DFT results

| formula | symmetry | theory | remark | result |
|---|---|---|---|---|
| bismuth copper vanadium oxide (BiCuVO5) | P2_1/c, no. 14 | r2SCAN+rVV10 | - | unit cell volume (Z = 4) 435.8 Å³; volume per atom 13.62 Å³ |
| hafnium zirconium gallium antimonide (HfZr5GaSb2) | Amm2, no. 38 | r2SCAN+SOC | - | volume of the conventional unit cell (18 atoms) 393.3 Å³; volume per atom 21.85 Å³ |
| K2PdClBr3 | Amm2, no. 38 | PBEsol | - | cell volume (Z = 2) 445.4 Å³ |
| Al2CS | I-42d | r2SCAN | - | unit cell volume 242.8 Å³; number of atoms in the cell 16; volume per atom 15.17 Å³ |
| Rh-In compound Rh5In6 | P4/mmm, no. 123 | PBE | - | unit cell volume (Z = 1) 200.3 Å³; volume per atom 18.21 Å³ |
| hafnium tin platinum sulfide (HfSn2PtS8) | P3m1, no. 156 | LDA | - | cell volume 247.1 Å³; number of atoms in the cell 12 |
| gallium phosphide (GaP) | P6_3/mmc, no. 194 | rVV10 | - | cell volume 101.1 Å³; number of atoms in the cell 4; volume per atom 25.28 Å³ |
| ZnGeO2 | P4/nmm, no. 129 | LDA | - | conventional cell volume 101.4 Å³; number of formula units Z 2; volume per atom 12.68 Å³ |
| Pt3Se4TeS | Cm | vdW-DF3-opt2 | - | conventional cell volume 376.1 Å³; number of formula units Z 2 |
| titanium boride (TiB) | Pnma, no. 62 | PBEsol | - | volume of the conventional unit cell 83.22 Å³; number of formula units Z 4 |
| MnCr2GeSe6 | R3, no. 146 | MACE-MPA-0 (machine-learned potential) | - | unit cell volume (hexagonal axes) 633.8 Å³; number of formula units Z 3; volume per atom 21.13 Å³ |
| Cu2V3Cl8 | R-3m | r2SCAN+rVV10 | - | cell volume V (hexagonal axes, 39 atoms) 793.7 Å³; volume per atom 20.35 Å³ |
| magnesium cadmium beryllium telluride (MgCd2BeTe4) | Pm, no. 6 | r2SCAN+D4 | - | volume of the conventional unit cell 248.6 Å³; number of formula units Z 1 |
| Rb2Mg2SbBi | P4mm, no. 99 | PET-OMat-S (machine-learned potential) | - | unit cell volume 216.1 Å³; number of formula units Z 1 |
| Ti2NbC2Si | P-6m2, no. 187 | PET-MAD-S 1.6 (machine-learned potential) | - | volume of the unit cell 148.3 Å³; number of atoms in the cell 12 |
| sodium lithium gallium sulfide (NaLiGa2S4) | I-4, no. 82 | r2SCAN+rVV10 | - | cell volume V 340.8 Å³; number of formula units Z 2 |
| Y-Al compound YAl3 | P6_3/mmc, no. 194 | r2SCAN | - | conventional cell volume 465.8 Å³; number of formula units Z 6; volume per atom 19.41 Å³ |
| In-Pb compound In3Pb2 | C2/m, no. 12 | MACE-MPA-0 (machine-learned potential) | doubtful | unit-cell volume (Z = 2) 292.2 Å³ |
| In2GaN2Sb | P3m1, no. 156 | PET-MAD-S 1.6 (machine-learned potential) | - | conventional cell volume 114.3 Å³; number of atoms in the cell 6; volume per atom 19.04 Å³ |
| Ba2Sc2Au2TeSe5 | Pm, no. 6 | HSE06 | - | volume of the unit cell (12 atoms) 323.5 Å³; volume per atom 26.96 Å³ |
| Cd5STe4 | I-4m2, no. 119 | r2SCAN | - | unit cell volume 661.1 Å³; number of formula units Z 2; volume per atom 33.06 Å³ |
| Ti-W-Sn compound Ti2WSn | Cmcm, no. 63 | r2SCAN | - | unit cell volume 274.6 Å³; number of atoms in the cell 16; volume per atom 17.16 Å³ |
| La2YO3 | P-3m1 | PBEsol | - | volume of the unit cell (6 atoms) 92.63 Å³ |
| alpha-Sn | Fd-3m, no. 227 | vdW-DF3-opt2 | - | volume of the conventional unit cell (8 atoms) 286.8 Å³; volume per atom 35.85 Å³ |
| tantalum tungsten telluride (TaWTe4) | P-6m2, no. 187 | rev-vdW-DF2 | - | unit cell volume 157.1 Å³; number of formula units Z 1; volume per atom 26.18 Å³ |
| NaCdAs | F-43m | PBEsol | - | volume of the unit cell (12 atoms) 276.2 Å³ |
| lithium barium arsenide (LiBaAs) | P-6m2, no. 187 | HSEsol | - | conventional cell volume (Z = 1) 78.72 Å³ |
| CaFeIrP2 | I-4m2 | PET-OMat-S (machine-learned potential) | - | volume of the conventional unit cell (Z = 2) 154.2 Å³ |
| D022 VAl3 | I4/mmm | r2SCAN | - | cell volume 115.5 Å³; number of atoms in the cell 8 |
| Ge2STe | Cm, no. 8 | PW91 | - | conventional cell volume (8 atoms) 196.4 Å³ |
| Zr-Au-Al compound Zr12AuAl3 | P4/mmm, no. 123 | r2SCAN | - | cell volume 334.7 Å³; number of formula units Z 1 |
| Li4Sc3InTe8 | C2/m | optB88-vdW | - | volume of the unit cell (Z = 2) 844.1 Å³ |